{"compound": "Ca3ZnAl4", "space_group": "Pmmn", "method": "DFT-r2SCAN", "unscreened plasma frequency [eV]": 2.59, "√⟨v_F²⟩ [×10⁵ m/s]": 5.23, "resistivity–mean free path product (ρλ) [×10⁻¹⁶ Ω m²]": 42.0, "min. plasma freq. [eV]": 1.73, "maximum Drude plasma frequency [eV]": 3.26, "product of resistivity and electron mean free path along the most favourable axis [×10⁻¹⁶ Ω m²]": 33.1}
{"compound": "Sc2Ti4Ga3N3", "space_group": "C2/c", "method": "DFT-r2SCAN", "unscreened plasma frequency [eV]": 2.61, "√⟨v_F²⟩ [×10⁵ m/s]": 3.06, "resistivity–mean free path product (ρλ) [×10⁻¹⁶ Ω m²]": 23.5, "min. plasma freq. [eV]": 1.55, "maximum Drude plasma frequency [eV]": 3.20, "product of resistivity and electron mean free path along the most favourable axis [×10⁻¹⁶ Ω m²]": 16.2}
{"compound": "Ca2Rh2GeSi", "space_group": "P4mm", "method": "DFT-r2SCAN", "unscreened plasma frequency [eV]": 3.79, "√⟨v_F²⟩ [×10⁵ m/s]": 4.89, "resistivity–mean free path product (ρλ) [×10⁻¹⁶ Ω m²]": 17.3, "min. plasma freq. [eV]": 3.67, "maximum Drude plasma frequency [eV]": 3.86, "product of resistivity and electron mean free path along the most favourable axis [×10⁻¹⁶ Ω m²]": 16.3}
{"compound": "Y6Ge2Te3Se", "space_group": "C2/m", "method": "r2SCAN+rVV10", "unscreened plasma frequency [eV]": 3.50, "√⟨v_F²⟩ [×10⁵ m/s]": 6.26, "resistivity–mean free path product (ρλ) [×10⁻¹⁶ Ω m²]": 26.0, "min. plasma freq. [eV]": 3.00, "maximum Drude plasma frequency [eV]": 3.86, "product of resistivity and electron mean free path along the most favourable axis [×10⁻¹⁶ Ω m²]": 21.8}
{"compound": "Mn3Ru3ZnP4", "space_group": "P-6m2", "method": "DFT-r2SCAN", "unscreened plasma frequency [eV]": 2.02, "√⟨v_F²⟩ [×10⁵ m/s]": 1.92, "resistivity–mean free path product (ρλ) [×10⁻¹⁶ Ω m²]": 28.2, "min. plasma freq. [eV]": 1.82, "maximum Drude plasma frequency [eV]": 2.12, "product of resistivity and electron mean free path along the most favourable axis [×10⁻¹⁶ Ω m²]": 26.6}
{"compound": "La2NiZn7", "space_group": "P-4m2", "method": "DFT-r2SCAN", "unscreened plasma frequency [eV]": 4.16, "√⟨v_F²⟩ [×10⁵ m/s]": 4.31, "resistivity–mean free path product (ρλ) [×10⁻¹⁶ Ω m²]": 13.0, "min. plasma freq. [eV]": 3.22, "maximum Drude plasma frequency [eV]": 4.56, "product of resistivity and electron mean free path along the most favourable axis [×10⁻¹⁶ Ω m²]": 10.8}
{"compound": "Mg17PtAl11", "space_group": "Cm", "method": "DFT-r2SCAN", "unscreened plasma frequency [eV]": 3.77, "√⟨v_F²⟩ [×10⁵ m/s]": 5.42, "resistivity–mean free path product (ρλ) [×10⁻¹⁶ Ω m²]": 20.3, "min. plasma freq. [eV]": 3.67, "maximum Drude plasma frequency [eV]": 3.87, "product of resistivity and electron mean free path along the most favourable axis [×10⁻¹⁶ Ω m²]": 19.3}
{"compound": "CaFeB", "space_group": "P4/nmm", "method": "r2SCAN+rVV10", "unscreened plasma frequency [eV]": 2.71, "√⟨v_F²⟩ [×10⁵ m/s]": 2.98, "resistivity–mean free path product (ρλ) [×10⁻¹⁶ Ω m²]": 22.4, "min. plasma freq. [eV]": 1.28, "maximum Drude plasma frequency [eV]": 3.20, "product of resistivity and electron mean free path along the most favourable axis [×10⁻¹⁶ Ω m²]": 16.5}